DFT results

| crystal | space group | case | functional | surface energy [J/m²] |
|---|---|---|---|---|
| TaReOsAl | F-43m | (100) surface | DFT (r2SCAN) | 3.26 |
| C₁₂H₁₀O₂PbS₂ | P2₁/c | (102) face, H termination above 2 H | r2SCAN+rVV10 | 0.18 |
| Mg₂InSbSe₂ | Imm2 | (100) face | DFT (r2SCAN) | 0.53 |
| NaAgSc₂O₄ | P-3m1 | (01-14) face | r2SCAN+rVV10 | 1.25 |
| ordered GaSb₀.₅As₀.₅ | Pmn2₁ | (110) face | r2SCAN+rVV10 | 0.60 |
| K₂HgZn₂SiTe₆ | C2/c | (110) face | DFT (r2SCAN) | 0.23 |
| Pd₂AuBi | Fm-3m | (110) face, 4.6 Å thick film | r2SCAN+SOC | 0.78 |
| PtGaSi | R-3m | (01-18) face | DFT (r2SCAN) | 1.14 |